Ti15VSi16 (titanium vanadium silicide) (Cm) by r2SCAN → cell volume (Z = 2) 935.7 Å³
Ta3TiC4 (I4/mmm) by PET-OMAD-S (machine-learned potential) → cell volume 171.0 Å³, number of formula units Z 2, volume per atom 10.69 Å³
ScSbTe (P4/nmm) by SCAN+rVV10 → cell volume 151.2 Å³, number of atoms in the cell 6, volume per atom 25.21 Å³
tin ditelluride (SnTe2) (Fd-3m) by PET-OMAD-S (machine-learned potential) → cell volume (Z = 16) 1439 Å³
La5Pb3P (lanthanum lead phosphide) (P6_3/mcm) by r2SCAN → cell volume 592.9 Å³, number of atoms in the cell 18, volume per atom 32.94 Å³
palladium(II) disulfate (PdS2O7) (Cmcm) by vdW-DF-cx → cell volume 560.8 Å³, number of atoms in the cell 40
V3MoO6 (vanadium molybdenum oxide) (R3) by PET-OMat-S (machine-learned potential) → cell volume (hexagonal axes, Z = 3) 335.6 Å³, volume per atom 11.19 Å³
Ba2DyPaS6 (barium dysprosium protactinium sulfide) (P2_1/c) by r²SCAN+rVV10 → cell volume (Z = 2) 549.8 Å³